Calculated properties

1. TiFeGe (space group I4/mmm, No. 139): DFT (r2SCAN) magnetic moment 2.53 μB per formula unit